First-principles data

At the PBE level, SiMoN2 (P3m1) shows a cell volume of 42.22 Å³, a number of formula units Z of 1 and a volume per atom of 10.56 Å³.
At the r2SCAN+rVV10 level, MgSe (P42/mnm) shows a cell volume of 216.9 Å³ and a number of formula units Z of 4.
At the BEEF-vdW level, TaNb2Au6 (R-3m, #166) shows a cell volume (hexagonal axes, 27 atoms) of 481.8 Å³.
At the PET-MAD-S 1.6 (machine-learned potential) level, ZrCuSiAs-type LaZnAsO shows a cell volume of 151.9 Å³, a number of atoms in the cell of 8 and a volume per atom of 18.98 Å³.
At the PBEsol level, SrCa3Cu4 (P3m1, #156) shows a cell volume of 213.2 Å³ and a number of formula units Z of 1.
At the r²SCAN level, strontium zinc oxide (Pnma, #62) shows a cell volume (16 atoms) of 220.0 Å³ and a volume per atom of 13.75 Å³.
At the LDA level, corundum-type titanium(III) oxide shows a cell volume (hexagonal axes) of 297.0 Å³ and a number of formula units Z of 6.
According to r2SCAN+rVV10, Cs3Y2Br9 (R-3c, #167) has a cell volume (hexagonal axes, 84 atoms) of 3027 Å³.
According to HSE06, Ga2AlB2Sb5 (Cm, #8) has a cell volume (Z = 2) of 482.0 Å³.
According to r2SCAN+D4, (C4H8O2)(Cl2) (C2/m) has a cell volume of 323.2 Å³ and a number of formula units Z of 2.
At the PBE level, InGaAlP3 (Cm) shows a cell volume of 270.5 Å³ and a number of formula units Z of 2.
According to PET-MAD-S 1.6 (machine-learned potential), hcp magnesium (P63/mmc, #194) has a cell volume of 45.54 Å³ and a number of atoms in the cell of 2.